First-principles data

compound; space group; theory; computed least direct gap [eV]; computed band gap with spin-orbit coupling [eV]
B1 H1 K2 O2; Cmc2₁, No. 36; HSE06 hybrid DFT; 6.24; 6.17